Calculated properties

1. Li$_{5}$Hf$_{2}$B$_{2}$ [#187]: DFT (PBE) magnetic moment 0.00 μB per formula unit